| Compound | Space group | Theory | Remark | Result |
|---|---|---|---|---|
| LiGaAl2O2N2 | P-4m2 | hybrid DFT (HSE06) | - | cell volume V (8 atoms) 83.04 Å³; volume per atom 10.38 Å³ |
| Al2AsPO8 | I-4 | MACE-MPA-0 (machine-learned potential) | - | unit cell volume (Z = 4) 811.1 Å³ |
| thallium lutetium copper sulfide (TlLu2CuS4) | Cmcm | DFT (r2SCAN) | - | unit-cell volume 702.4 Å³; number of formula units Z 4 |
| scandium polonide | P6_3/mmc | DFT (r2SCAN) | - | unit cell volume 112.4 Å³; number of atoms in the cell 4 |
| POF | P2_1 | PET-MAD-S 1.6+D3(BJ) (machine-learned potential) | - | conventional cell volume (Z = 2) 90.84 Å³ |
| CuHg2GaTeS3 | Cm | optPBE-vdW | - | unit cell volume 406.9 Å³; number of atoms in the cell 16 |
| sulphur | P3_121 | r2SCAN+rVV10 | - | unit-cell volume 74.25 Å³; number of atoms in the cell 3 |
| AuZn4 intermetallic | I4/m | DFT (r2SCAN) | - | volume of the unit cell 146.4 Å³; number of formula units Z 2 |
| hafnium zirconium tin oxide (HfZrSn2O8) | P-1 | SevenNet-l3i5 (machine-learned potential) | - | cell volume V 154.0 Å³; number of formula units Z 1 |
| face-centered cubic gold | - | DFT-PBEsol | - | cell volume V (4 atoms) 67.91 Å³ |
| C12H19Ga | P-1 | r2SCAN+rVV10 | - | unit cell volume 554.2 Å³; number of formula units Z 2; volume per atom 8.660 Å³ |
| LiRuO3 | R-3c | DFT-PBEsol | - | unit cell volume (hexagonal axes) 286.4 Å³; number of atoms in the cell 30 |
| MnSe2O5 | C2/c | PBE+U | - | conventional cell volume (Z = 4) 487.0 Å³ |
| Sc3MgIn intermetallic | Cmcm | r2SCAN+rVV10 | - | unit cell volume (20 atoms) 456.8 Å³; volume per atom 22.84 Å³ |
| SbAsF8 | P1 | r2SCAN+D4 | - | cell volume (Z = 1) 153.6 Å³; volume per atom 15.36 Å³ |
| GeSc2Te4 | I-4m2 | DFT-PBEsol | - | volume of the conventional unit cell 401.0 Å³; number of atoms in the cell 14 |
| osmium sesquisilicide | Pbcn | DFT (r2SCAN) | - | volume of the unit cell 560.8 Å³; number of atoms in the cell 40 |
| rubidium platinum oxide (Rb4PtO4) | C2/m | DFT (r2SCAN) | - | volume of the conventional unit cell (Z = 2) 382.1 Å³ |
| magnesium zinc tin oxide (Mg2ZnSnO4) | C2/m | DFT-PBEsol | doubtful: it relaxed to a cell whose proportions differ from the given one's by over 8% | unit cell volume 179.2 Å³; number of formula units Z 2 |
| yttrium silver selenide (YAgSe2) | P-42_1m | r2SCAN+D3(BJ)-ATM | - | volume of the unit cell 193.9 Å³; number of atoms in the cell 8 |
| magnesium indium manganese sulfide (Mg2In3MnS8) | R-3m | DFT (r2SCAN) | - | volume of the unit cell (hexagonal axes, Z = 3) 912.4 Å³; volume per atom 21.72 Å³ |
| barium zirconium titanium oxide (Ba2ZrTiO6) | Fm-3m | MACE-MPA-0 (machine-learned potential) | - | cell volume 568.6 Å³; number of formula units Z 4 |
| calcium silver arsenide (CaAgAs) | P6_3/mmc | DFT-PBE | - | unit cell volume (Z = 2) 138.6 Å³ |
| Bi4S4ICl3 | Pm | SevenNet-0+D3(BJ) (machine-learned potential) | - | volume of the unit cell (12 atoms) 316.9 Å³; volume per atom 26.40 Å³ |